First-principles data

Within r²SCAN+rVV10 on a learned potential's paths, Ag migration by the interstitial mechanism in Ag2MgSiTe4 in I-42m (charge: 1, path: the easiest) is found to have a migration barrier of 0.20 eV.
Ta2Mn in I4/mmm was studied in r2SCAN meta-GGA, where its formation energy equals -0.07 eV per atom.
Within r²SCAN+rVV10, Ni2Bi in Pmma is found to have a density of 9.37 g/cm³, an energy above competing phases of 41 meV/atom, a cohesive energy of 4.08 eV/atom and a states at Fermi level of 0.82 per eV per atom.
Within r²SCAN+rVV10, La6GeSe5 in C2/m is found to have a states at the Fermi level per eV per atom of its element (La 5d) of 0.64, a states at the Fermi level per eV per atom of its element (La 4f) of 0.14, a states at the Fermi level per eV per atom of its element (Ge 4s) of 0.001, a states at the Fermi level per eV per atom of its element (Ge 4p) of 0.13 and a states at the Fermi level per eV per atom of its element (Se 4p) of 0.055.